DFT results

Crystal & Space group & System & Theory & Result \\
\hline
Nd$_4$Ni$_2$PbSb$_3$ & Pmm2, No. 25 & (001) surface & learned potential, on a structure that it relaxed and DFT didn't & H adsorption energy from a machine-learned potential (structure relaxed with the same potential) -0.26 eV; adsorption energy E$_{ads}$ of CH$_3$ (structure optimized and energy computed with a machine-learning interatomic potential) 0.74 eV; adsorption energy difference E$_{ads}$(H) − E$_{ads}$(CH$_3$) from MLIP relaxations -1.00 eV \\
VFeAs2(011) slab & No. 31 & - & PET-MAD, on a structure that it relaxed and DFT didn't & H adsorption energy from a machine-learned potential (structure relaxed with the same potential) -0.66 eV; S adsorption energy from a machine-learned potential (structure relaxed with the same potential) -2.03 eV; E$_{ads}$(H) − E$_{ads}$(S) (MLIP relaxation and energies) 1.37 eV \\
TaW$_3$B$_4$ & Amm2, No. 38 & (001) surface & learned potential, on a structure that it relaxed and DFT didn't & H adsorption energy from a machine-learned potential (structure relaxed with the same potential) -0.23 eV; adsorption energy E$_{ads}$ of OH (structure optimized and energy computed with a machine-learning interatomic potential) -0.58 eV; adsorption energy difference E$_{ads}$(H) − E$_{ads}$(OH) from MLIP relaxations 0.35 eV \\
TiCoAs & Pnma, No. 62 & (210) surface & learned potential, on a structure that it relaxed and DFT didn't & H adsorption energy from a machine-learned potential (structure relaxed with the same potential) -0.95 eV; N adsorption energy from a machine-learned potential (structure relaxed with the same potential) -0.45 eV; E$_{ads}$(H) − E$_{ads}$(N) (MLIP relaxation and energies) -0.50 eV \\